Calculated properties

| Formula | Symmetry | Method | Remark | Result |
|---|---|---|---|---|
| Co3Ni2Y | P6/mmm | r2SCAN | - | magnetic moment 5.78 μB per formula unit |
| GdMnO3 | Pnma | r2SCAN | - | magnetic moment per formula unit 3.0 μB |
| Ge2SbTeZr2 | Pmma | r2SCAN | - | magnetic moment per formula unit 0.00 μB |
| AlGaS3 | Cc | r2SCAN | - | total magnetic moment 0.00 μB per formula unit |
| MgSc2Co | P4/mmm | LDA | - | net moment 0.00 μB/formula unit |
| AlMn3Ta2 | Cmmm | PBEsol | another spin order may be lower | total spin moment 1.77 μB/formula unit |
| Mg6PdPt | P4/mmm | r2SCAN | - | total spin moment 0.00 μB per formula unit |
| Co6MnTa | Fm-3m | r2SCAN | - | magnetic moment 11.58 μB per formula unit |
| Rb2VF6 | I4/mmm | r²SCAN+U | the magnetic order is undecided | total spin moment 1.00 μB per formula unit |
| IPbTe4Tl3Zr | C2/c | r²SCAN+rVV10 | - | net magnetic moment per formula unit 0.00 μB |
| LiInO2 | I41/amd | HSE06 | - | magnetic moment 0.00 μB/formula unit |
| Hg2GeSe4 | I-4 | r²SCAN+rVV10 | - | total spin moment 0.00 μB/formula unit |
| CsMnO8W2 | P-1 | PBE+U | - | total spin moment per formula unit 0.00 μB |
| tetragonal O4V2Zn | - | MS0 | - | net moment 0.00 μB/formula unit |
| orthorhombic Ag2O4S | Fddd | r2SCAN | - | magnetic moment 0.00 μB/formula unit |
| Fe2Co3RuSi2 | P-4m2 | r²SCAN+rVV10 | - | total spin moment per formula unit 10.98 μB |
| Mg11Zn4VSe16 | I4/mmm | r2SCAN | - | total magnetic moment 2.86 μB/formula unit |
| AlFe3Pt12 | P4/mmm | r2SCAN | - | net magnetic moment 0.00 μB per formula unit |
| Cd2LaSi2 | I4/mmm | r2SCAN | - | total spin moment 0.00 μB/formula unit |
| Co5Fe2Ni5 | C2/m | HSE06 | doubtful: the cells may be in different spin or electronic states, so their differences needn't come from the stated change | net moment 19.77 μB per formula unit |
| Li3Sr3La5O12 | Pm | HSE06 | - | net moment per formula unit 0.00 μB |
| MnSe | Fm-3m | r2SCAN | other calculations of this phase find no net moment | net moment per formula unit 4.99 μB |
| Nd2O7Pb2 pyrochlore | - | r2SCAN | 4f moments left out | total magnetic moment 0.00 μB per formula unit |
| O12P3V2 | P-1 | r²SCAN+U | - | total magnetic moment 1.00 μB/formula unit |
| ScMnPb | P4/nmm | optB88-vdW | another spin order may be lower | magnetic moment per formula unit 3.61 μB |
| LaMn2Si2 | I4/mmm | r2SCAN | doubtful; other calculations of this phase find no net moment | net moment per formula unit 4.49 μB |
| Ba2HfS4 | I4/mmm | r2SCAN | - | total spin moment per formula unit 0.00 μB |
| MgS4Zn3 | P-43m | r2SCAN | - | magnetic moment 0.00 μB per formula unit |
| As4Rh6Yb | P-6m2 | r2SCAN | - | net moment 0.14 μB/formula unit |
| Co2LiO4 | P2/m | PBE | other calculations of this phase find no net moment | total magnetic moment per formula unit 1.00 μB |
| BaF7Nb | Pa-3 | PBEsol | - | total spin moment 0.00 μB per formula unit |
| Co6Fe4MnPd5 | P-1 | HSE06 | another spin order may be lower | total magnetic moment 29.73 μB/formula unit |